Simulation summary

Crystal  Space group  Case  Functional  Root-mean-square displacement of Sn along one axis at 298 K by r2SCAN [Å]
RhIrCuSn  F-43m  element: Sn  r2SCAN, harmonic  0.068